First-principles data

When CB electrons in MoSi2-type OsAl2 is calculated with r²SCAN with spin–orbit coupling (remark: The undoped crystal's own electrons and holes change the coefficient by 10 μV/K or more up to 10¹⁹ per cm³ at 600 K and up to 10²⁰ at 900 K, and the second set's often at heavier doping and lower temperature too. Those values, of which some even have their sign reversed, hang on the gap, and on giving electrons and holes the same relaxation time. HSE06 gives these bands a gap of 1.05 eV), the thermopower S with 1e+18 carriers/cm³ at 600 K is -183 μV K⁻¹, the thermopower S with 1e+19 carriers/cm³ at 600 K is -471 μV K⁻¹, the thermopower S with 1e+20 carriers/cm³ at 600 K is -292 μV K⁻¹ and the thermopower S with 1e+21 carriers/cm³ at 600 K is -138 μV K⁻¹.
When CaMgFe6O10 (Amm2) is calculated with r²SCAN, the mass per unit volume is 5.045 g/cm^3, the avg. NN distance rNN is 2.014 angstrom, the length of lattice vector a is 12.64 angstrom, the cell length b is 2.959 angstrom, the lattice parameter c is 9.846 angstrom and the average distance between Ca and its 6 nearest neighbours is 2.333 angstrom.